Calculated properties

C6H4Cl2CuN2 (space group P21/c); r²SCAN+rVV10 shifted to the HSE06 gap; E_onset (direct absorption, α = 1/μm): 3.35 eV; calculated E_onset − Eg: 0.35 eV; E_onset (direct absorption, α = 10/μm): 4.21 eV; α_direct at λ = 589 nm: 0.00 per μm; ideal solar cell efficiency η (thickness L = 0.5 μm, direct absorption): 1.2 %
C5H15NO7P2 (space group P-1); r²SCAN+rVV10 shifted to the HSE06 gap; E_onset (direct absorption, α = 1/μm): 8.02 eV; calculated E_onset − Eg: 0.24 eV; E_onset (direct absorption, α = 10/μm): 8.56 eV; α_direct at λ = 589 nm: 0.00 per μm; ideal solar cell efficiency η (thickness L = 0.5 μm, direct absorption): 0.0 %
α-TbB3O6; r²SCAN shifted to the HSE06 gap (remark: 4f levels left out); E_onset (direct absorption, α = 1/μm): 7.76 eV; calculated E_onset − Eg: 0.21 eV; E_onset (direct absorption, α = 10/μm): 8.42 eV; α_direct at λ = 589 nm: 0.00 per μm; ideal solar cell efficiency η (thickness L = 0.5 μm, direct absorption): 0.0 %
Na2Si2O5 (space group P21/c); r²SCAN shifted to the HSE06 gap; E_onset (direct absorption, α = 1/μm): 6.57 eV; calculated E_onset − Eg: 0.19 eV; E_onset (direct absorption, α = 10/μm): 8.13 eV; α_direct at λ = 589 nm: 0.00 per μm; ideal solar cell efficiency η (thickness L = 0.5 μm, direct absorption): 0.0 %
Fe2P2O7 (space group C2/m); r²SCAN+U shifted to the HSE06 gap; E_onset (direct absorption, α = 1/μm): 4.18 eV; calculated E_onset − Eg: 0.16 eV; E_onset (direct absorption, α = 10/μm): 6.62 eV; α_direct at λ = 589 nm: 0.00 per μm; ideal solar cell efficiency η (thickness L = 0.5 μm, direct absorption): 0.0 %
C12H10CuN4O4 (space group P21/c); r²SCAN+rVV10 shifted to the HSE06 gap; E_onset (direct absorption, α = 1/μm): 4.40 eV; calculated E_onset − Eg: 0.90 eV; E_onset (direct absorption, α = 10/μm): 4.48 eV; α_direct at λ = 589 nm: 0.00 per μm; ideal solar cell efficiency η (thickness L = 0.5 μm, direct absorption): 0.1 %
Tm6TeO12 (space group R-3); r²SCAN shifted to the HSE06 gap (remark: 4f levels left out); E_onset (direct absorption, α = 1/μm): 4.89 eV; calculated E_onset − Eg: 0.17 eV; E_onset (direct absorption, α = 10/μm): 6.14 eV; α_direct at λ = 589 nm: 0.00 per μm; ideal solar cell efficiency η (thickness L = 0.5 μm, direct absorption): 0.0 %
Bi2InGaO6 (space group P21/c); r²SCAN shifted to the HSE06 gap; E_onset (direct absorption, α = 1/μm): 4.06 eV; calculated E_onset − Eg: 0.09 eV; E_onset (direct absorption, α = 10/μm): 4.24 eV; α_direct at λ = 589 nm: 0.00 per μm; ideal solar cell efficiency η (thickness L = 0.5 μm, direct absorption): 0.0 %